First-principles data

When F-43m AlSb(110) on P-4m2 InGaSb2(100) [zincblende (110)], fit 2 is calculated with HSE (remark: not checked against measurements), the VBM of the film relative to the substrate is -0.59 eV and the CBM of the film relative to the substrate is 0.85 eV.
We ran r2SCAN+rVV10 with HSE06 band edges on the rhombohedral CuRhO2(10-14)/cubic SiGe(110) interface and found that its VBM of the film relative to the substrate is -0.752 eV and its CBM of the film relative to the substrate is 0.531 eV.
When the orthorhombic Sc2Se3(001)/rhombohedral CaCN2(01-12) interface is calculated with r2SCAN+rVV10 with HSE06 band edges, the VBM of the film relative to the substrate is 2.01 eV and the CBM of the film relative to the substrate is -1.59 eV.
We ran r2SCAN+rVV10 with HSE06 band edges on the cubic Rb2O(100)/cubic Si(111) interface, fit 3 and found that its VBM of the film relative to the substrate is -0.281 eV and its CBM of the film relative to the substrate is 1.35 eV.